DFT results

Task: estimate the MACE-MPA-0 (machine-learned potential) result for Sn2HgNa6 [C2/m, monoclinic] (remark: doubtful: it relaxed to a cell whose proportions differ from the given one's by over 8%).
Answer: cell volume V (Z = 2) 536.3 Å³

Q: What does r2SCAN give for Be2SrAs2 [P-3m1, trigonal]?
A: The cell volume is 95.60 Å³ and the number of atoms in the cell is 5.